Simulation summary

Ag₄Nb in I4/m was studied in PBEsol+DMFT, where its electronic specific-heat coefficient γ equals 20.265 mJ/(mol K²).
FeP₂Ru in P2₁/m (+0.5% biaxial strain in the (001) plane) was studied in PBEsol+DMFT, where its electronic specific-heat coefficient γ equals 8.240 mJ/(mol K²).
Within PBEsol+DMFT, FeCo5Ge3 in P63/mcm is found to have an electronic specific-heat coefficient γ of 29.394 mJ/(mol K²).
W5MoN6 in P-62m was studied in PBEsol+DMFT, where its electronic specific-heat coefficient γ equals 14.77 mJ/(mol K²).
Within PBEsol+DMFT, CrIr₃ in P6₃/mmc is found to have an electronic specific-heat coefficient γ of 10.832 mJ/(mol K²).
Co8Ag in I4/mmm was studied in PBEsol+DMFT, where its electronic specific-heat coefficient γ equals 402.93 mJ/(mol K²).
AgCo₄W₃ in P3m1 was studied in PBEsol+DMFT, where its electronic specific-heat coefficient γ equals 66.560 mJ/(mol K²).
NbSnZr in I4/mmm was studied in PBEsol+DMFT, where its electronic specific-heat coefficient γ equals 4.581 mJ/(mol K²).
La3ZrIr2Rh2 in P4mm was studied in PBEsol+DMFT, where its electronic specific-heat coefficient γ equals 11.464 mJ/(mol K²).
Within PBEsol+DMFT, Mo3Ir in Pm-3n (-2% uniaxial strain along [111]) is found to have an electronic specific-heat coefficient γ of 12.080 mJ/(mol K²).
Within PBEsol+DMFT, CoGe₄Hf₂TiV₄ in Amm2 (at 5 GPa) is found to have an electronic specific-heat coefficient γ of 19.39 mJ/(mol K²).
CoNi₅ in P2/m (+0.5% biaxial strain in the (100) plane) was studied in PBEsol+DMFT, where its electronic specific-heat coefficient γ equals 136.44 mJ/(mol K²).
Within PBEsol+DMFT, NdNi2GeSb in P4/nmm is found to have an electronic specific-heat coefficient γ of 5.665 mJ/(mol K²).
Within PBEsol+DMFT, RuFe2ZnC in P4/mmm (at 10 GPa) is found to have an electronic specific-heat coefficient γ of 67.55 mJ/(mol K²).
Within PBEsol+DMFT, the (1 0 0) face of AuBaCoP in P4/nmm (7.6 Å film) is found to have an electronic specific-heat coefficient γ of 6.756 mJ/(mol K²).
Within PBEsol+DMFT, CsCl-type AuTi (at 2.5 GPa) is found to have an electronic specific-heat coefficient γ of 13.420 mJ/(mol K²).
TaV4W in F-43m was studied in PBEsol+DMFT, where its electronic specific-heat coefficient γ equals 4.314 mJ/(mol K²).
Within PBEsol+DMFT, Ir₂LaScTi in I-4m2 is found to have an electronic specific-heat coefficient γ of 9.275 mJ/(mol K²).
Within PBEsol+DMFT, BaFeLa₂ in R3m is found to have an electronic specific-heat coefficient γ of 14.940 mJ/(mol K²).
MgO₆TaTi₂ in R3 (+0.8% biaxial strain in the (0001) plane) was studied in PBEsol+DMFT, where its electronic specific-heat coefficient γ equals 26.92 mJ/(mol K²).
Within PBEsol+DMFT, Co₄Sc₅Sn in P4/mmm is found to have an electronic specific-heat coefficient γ of 16.94 mJ/(mol K²).
WRh5 in P-62m was studied in PBEsol+DMFT, where its electronic specific-heat coefficient γ equals 17.322 mJ/(mol K²).
Within PBEsol+DMFT, FePTa₄ in P4/mcc (-2.4% biaxial strain in the (001) plane) is found to have an electronic specific-heat coefficient γ of 14.706 mJ/(mol K²).
Within PBEsol+DMFT, C15 Co₂La in Fd-3m is found to have an electronic specific-heat coefficient γ of 19.236 mJ/(mol K²).
N₂S₆V in R3 (+2.25% biaxial strain in the (0001) plane) was studied in PBEsol+DMFT, where its electronic specific-heat coefficient γ equals 12.033 mJ/(mol K²).
Within PBEsol+DMFT, CLiTi₂ in R-3m is found to have an electronic specific-heat coefficient γ of 12.068 mJ/(mol K²).
Within PBEsol+DMFT, Co in R-3m is found to have an electronic specific-heat coefficient γ of 24.70 mJ/(mol K²). As measured, Co (P63/mmc) has a Sommerfeld coefficient of 4.73 mJ/(mol K²) (low-temperature specific heat).
Within PBEsol+DMFT, FeNaP in P4/nmm (at 3 GPa) is found to have an electronic specific-heat coefficient γ of 3.642 mJ/(mol K²).
Al₆Co₃PtRh₂ in Amm2 was studied in PBEsol+DMFT, where its electronic specific-heat coefficient γ equals 35.02 mJ/(mol K²).
Within PBEsol+DMFT, Se₃V₂ in R-3c is found to have an electronic specific-heat coefficient γ of 27.650 mJ/(mol K²).
Within PBEsol+DMFT, CuAl2-type Ta2Ni in I4/mcm (+1% biaxial strain in the (100) plane) is found to have an electronic specific-heat coefficient γ of 7.929 mJ/(mol K²).
Fe₂NbNi in P4/mmm (at 2.5 GPa) was studied in PBEsol+DMFT, where its electronic specific-heat coefficient γ equals 35.352 mJ/(mol K²).